| Formula | Space group | Functional | Computed minimum direct band gap [eV] | Computed Eg (with SOC) [eV] |
|---|---|---|---|---|
| triclinic NH4Mg(HSO4)(SO4)·2H2O | P-1, No. 2 | HSE06 | 7.50 | 7.46 |
| tetragonal Cs2AlTe2I | I-4m2, No. 119 | r2SCAN | 1.82 | 1.61 |